- orthorhombic Ga2Zn2Y (Fmmm): r2SCAN+rVV10 cell volume V (Z = 4) 353.7 Å³, volume per atom 17.68 Å³
- V2SiO5 (P-1): DFT-r2SCAN cell volume V (Z = 4) 330.9 Å³
- Sn4Ge7Si (P3m1): DFT-HSE06 cell volume V 318.4 Å³, number of formula units Z 1
- orthorhombic Hf2GeSiO8 (Pmmm): PET-OMAD-S (machine-learned potential) cell volume V 128.1 Å³, number of formula units Z 1
- orthorhombic PtCs3O2 (Pnnm): r2SCAN+rVV10 cell volume V (12 atoms) 338.2 Å³
- monoclinic Mo5NbTi2 (C2/m): DFT-r2SCAN cell volume V 254.8 Å³, number of formula units Z 2
- tetragonal Sc4GeSe3 (I4/mmm): r2SCAN+rVV10 cell volume V 325.0 Å³, number of atoms in the cell 16
- tetragonal RuV7 (I4/mmm): SOGGA11 cell volume V 224.2 Å³, number of formula units Z 2
- rhombohedral Cl (R-3m): r2SCAN+D3(BJ) cell volume V (hexagonal axes, 6 atoms) 174.7 Å³, volume per atom 29.11 Å³
- cubic NbZrPb2O6 (Fm-3m): DFT-PBE cell volume V (Z = 4) 565.8 Å³
- tetragonal Li2TlCsBr4 (I-42m): DFT (LDA) (remark: doubtful) cell volume V (Z = 2) 471.4 Å³, volume per atom 29.46 Å³
- hexagonal LuS (P63/mmc): MACE-MPA-0 (machine-learned potential) cell volume V 81.86 Å³, number of formula units Z 2
- AgGaTe2 (I-42d): DFT-r2SCAN cell volume V 491.2 Å³, number of formula units Z 4
- tetragonal RuNb3 (P4/mmm): PET-OMAD-S (machine-learned potential) cell volume V 65.71 Å³, number of formula units Z 1
- orthorhombic AlGaTlKSe4 (I222): DFT-HSE06 cell volume V (Z = 2) 428.2 Å³, volume per atom 26.76 Å³
- BaNiGe3 (I4mm): SevenNet-l3i5 (machine-learned potential) cell volume V (Z = 2) 208.6 Å³
- cubic HgFe3C (Pm-3m): PET-OMat-S (machine-learned potential) cell volume V (5 atoms) 59.21 Å³
- trigonal Ga8In9Cu18GdO36 (P-3m1): DFT-r2SCAN cell volume V (Z = 1) 902.9 Å³, volume per atom 12.54 Å³
- orthorhombic TaLaN2O (Fmmm): MACE-MPA-0 (machine-learned potential) cell volume V 533.0 Å³, number of formula units Z 8
- TiN: DFT-PBE cell volume V 76.62 Å³, number of atoms in the cell 8, volume per atom 9.578 Å³
- rhombohedral NiCs4As2Cl12 (R-3m): SevenNet-0 (machine-learned potential) cell volume V (hexagonal axes) 1783 Å³, number of formula units Z 3
- orthorhombic PdMgSi (Pnma): DFT-r2SCAN cell volume V 193.0 Å³, number of atoms in the cell 12, volume per atom 16.08 Å³
- orthorhombic Zn2MgS3 (Imm2): r2SCAN+D3(BJ)-ATM cell volume V (Z = 2) 244.1 Å³
- rhombohedral VSrF6 (R-3m): DFT-HSE06 cell volume V (hexagonal axes) 311.0 Å³, number of formula units Z 3